tetragonal SrMg2Cu2 in I4/mmm, #139 was studied in PBEsol, where its unit cell volume equals 214.9 Å³ and its number of atoms in the cell equals 10.
Within mBEEF, MoW2Ru9 in P-3m1 is found to have a cell volume V (Z = 1) of 165.2 Å³ and a volume per atom of 13.77 Å³.